Computed values

r²SCAN with HSE06 band edges gives LaSi on a Ge(110) substrate a φ_Bn of 0.594 eV and a φ_Bp of 0.0588 eV.

r²SCAN+rVV10 with HSE06 band edges gives the Pd(111)/polar orthorhombic hafnia-structured HfO₂(110) interface a φ_Bn of 3.46 eV.

r²SCAN+rVV10 with HSE06 band edges predicts that Cu(111) deposited on monoclinic HfO₂(101̄) (remark: this method failed a lab check: a barrier's change between two metals on one substrate) has a φ_Bn of 2.15 eV and a φ_Bp of 3.52 eV.

r²SCAN+rVV10 with HSE06 band edges predicts that the Ni(001)/CaWO₄(001) interface has a φ_Bn of 1.42 eV.

r²SCAN+rVV10 with HSE06 band edges gives the V(110)/Y₂SiO₅(001) interface a φ_Bn of 2.13 eV.

r²SCAN with HSE06 band edges predicts that ScGa2 on CdZnTe2(001) (remark: this method failed its lab check) has a φ_Bn of 0.48 eV and a φ_Bp of 0.99 eV.

r²SCAN+rVV10 with HSE06 band edges gives P-3m1 TiTe2(0001) on Fm-3m LiF(100) (remark: this method failed a lab check: a barrier's change between two metals on one substrate) a φ_Bn of 7.24 eV and a φ_Bp of 4.61 eV.

r²SCAN+rVV10 with HSE06 band edges gives tetragonal MoO₂(101) deposited on BaMg₂P₂(0001) (remark: this method failed a lab check: a barrier's change between two metals on one substrate) a φ_Bn of 0.21 eV and a φ_Bp of 1.55 eV.

r²SCAN with HSE06 band edges predicts that MgCu2 on O-terminated diamond(001) (remark: this method failed its lab check) has a φ_Bn of 4.21 eV and a φ_Bp of 1.08 eV.

r²SCAN with HSE06 band edges predicts that AuSn on a GaSb(100) substrate (remark: this method failed its lab check) has a φ_Bn of 0.45 eV and a φ_Bp of 0.09 eV.

r²SCAN predicts that the MoSi₂(001)/Si(110) contact (remark: an idealized interface; this method failed its lab check) has an n-type SBH of 0.54 eV and a p-type Schottky barrier height of 0.24 eV.

r²SCAN+rVV10 with HSE06 band edges predicts that TaP(101) deposited on LuPO₄(100) (remark: this method failed a lab check: a barrier's change between two metals on one substrate) has a φ_Bn of 3.54 eV and a φ_Bp of 4.75 eV.

r²SCAN+rVV10 with HSE06 band edges gives MgPd(110) deposited on P₂O₅(100) (remark: this method failed a lab check: a barrier's change between two metals on one substrate) a φ_Bn of 0.53 eV and a φ_Bp of 7.07 eV.

r²SCAN+rVV10 with HSE06 band edges gives MoN(101̄0) deposited on BeS(110) (remark: this method failed a lab check: a barrier's change between two metals on one substrate) a φ_Bn of 1.88 eV and a φ_Bp of 2.20 eV.

r²SCAN+rVV10 with HSE06 band edges predicts that Ag(110) deposited on ZnGa₂O₄(110), lattice match 2 (remark: this method failed a lab check: a barrier's change between two metals on one substrate) has a φ_Bn of 0.749 eV and a φ_Bp of 3.67 eV.

r²SCAN+rVV10 with HSE06 band edges gives the Ni(110)–GaS monolayer interface (remark: this method failed a lab check: a barrier's change between two contacts, against spectra) a φ_Bn of 0.788 eV and a φ_Bp of 2.487 eV.